monoclinic PmScSiO5 in C2/c, #15 | r2SCAN | mean atomic volume: 12.4 Å^3/atom
orthorhombic SrZn5 in Cmcm, #63 | r2SCAN | ε1 at 633 nm: 1.9 | dielectric loss factor ε″ at 633 nm wavelength: 25
tetragonal Ba2HFI2 in P-4m2, #115 | r2SCAN | lowest q = 0 optical phonon frequency ν_opt (minus sign if imaginary): 64.67 cm-1 | mean electronic dielectric constant ε∞: 3.822 | long-wavelength index of refraction (isotropic average): 1.955 | birefringence Δn (ne − no): -0.013
rhombohedral Li4CdO3 in R-3m, #166 | r2SCAN | mean atomic volume: 9.3 Å^3/atom
monoclinic CsZnSbSe3 in P21/m, #11 | r²SCAN+rVV10 | nearest-neighbour bond length d(Zn–Se): 2.46 angstrom | nearest-neighbour bond length d(Sb–Se): 2.62 angstrom | nearest-neighbour bond length d(Cs–Se): 3.61 angstrom
monoclinic Rb2U3Po6 in C2/m, #12 | r²SCAN+rVV10 | average QTAIM charge of Rb: 0.78 e | average QTAIM charge of U: 1.64 e | average QTAIM charge of Po: -1.08 e
hexagonal TaCoAl in P-62m, #189 | r2SCAN | 11 component of the elastic stiffness tensor in Voigt notation: 317 GPa | 12 component of the elastic stiffness tensor in Voigt notation: 128 GPa | 13 component of the elastic stiffness tensor in Voigt notation: 151 GPa | 33 component of the elastic stiffness tensor in Voigt notation: 289 GPa | 44 component of the elastic stiffness tensor in Voigt notation: 138 GPa
tetragonal MgGa5Al in P4/mmm, #123 | r2SCAN | imaginary dielectric function ε2 (interband only) at 3 eV: 10 | imaginary dielectric function ε2 (interband only) at 5 eV: 2.2
HfSe in P63/mmc | r2SCAN | DOS at EF with SOC: 0.26 per eV per atom
P42/mnm MgF2(110) on Pm-3m Ca3PN(110) | r²SCAN+rVV10 with HSE06 band edges | hole barrier from MgF2 into Ca3PN: -7.26 eV | electron barrier from Ca3PN into MgF2: 0.76 eV
EuSbO4 in P21/c | r2SCAN | 44 component of the elastic stiffness tensor in Voigt notation: 95.9 GPa | 55 component of the elastic stiffness tensor in Voigt notation: 61.7 GPa | 66 component of the elastic stiffness tensor in Voigt notation: 30.8 GPa | 15 component of the elastic stiffness tensor in Voigt notation: 16.1 GPa | 25 component of the elastic stiffness tensor in Voigt notation: 15.2 GPa | 35 component of the elastic stiffness tensor in Voigt notation: -0.3 GPa
Nb3Te0.25Ga0.75 in Pm-3n, #223, disordered solid solution | r2SCAN | mean nearest-neighbour Nb–Te distance: 2.95 angstrom | mean nearest-neighbour Nb–Ga distance: 2.89 angstrom